Simulation summary

Fe8Co2SnGe (I4/mmm) / GGA-PBEsol / computed band gap 0.00 eV
Hf$_{5}$Ta$_{7}$C$_{8}$ (R3m, rhombohedral) / r²SCAN / magnetic moment 0.00 μB/atom
Zr$_{2}$Ti$_{2}$CrN$_{5}$ (I4/mmm, tetragonal), (1 1 0)-oriented surface, 4.4 Å film / BLYP / magnetic moment 0.31 μB/atom
SnTe (Cmc2$_{1}$, orthorhombic) / M06-SX / computed band gap 0.73 eV [expt.: SnTe (Fm-3m): band gap = 0.18 eV]